Computed values

crystal; symmetry; case; method; result
AuBi2La; P4/nmm; -; HSE06 with spin-orbit coupling; "E_g (HSE06+SOC) 0.00 eV; signed inversion gap at the HSE06 level (positive if normal, negative if inverted) -2.14 eV; HSE06 topological band gap 0.00 eV"
Co2FeNi; I4/mmm; -; PBEsol; net magnetization 1.59 μB per atom
SSeSi; P2_1/c; titanium on the silicon site; the study of a defect (r2SCAN+rVV10, against HSE06's band edges, with one trapped carrier's self-interaction removed); E_f(defect) at E_F = (E_V + E_C)/2 for the most favorable chemical potentials 0.97 eV
AgCa8Mg2; C2/m; -; r2SCAN; "C11 31.4 GPa; C12 14.0 GPa; C13 19.0 GPa; C22 37.0 GPa; C23 15.4 GPa; C33 34.1 GPa"